First-principles data

Crystal & Space group & Theory & Result \\
\hline
TiMn₂Se₄ & Cm & r2SCAN & d_NN(Ti–Se) 2.48 angstrom; d_NN(Mn–Se) 2.58 angstrom \\
ZnCsI₃ & Cmc2₁ & r²SCAN+rVV10 & d_NN(Zn–I) 2.58 angstrom; d_NN(Cs–I) 3.94 angstrom \\
NaZn₂(SO₃)₂(OH)·H₂O & P1̄ & r²SCAN+rVV10 & d_NN(H–O) 0.98 angstrom; d_NN(S–O) 1.52 angstrom; d_NN(Zn–O) 2.04 angstrom; d_NN(Na–O) 2.34 angstrom \\
Sc₂CHF & P3m1 & r2SCAN & d_NN(Sc–H) 2.09 angstrom; d_NN(Sc–F) 2.25 angstrom; d_NN(Sc–C) 2.28 angstrom \\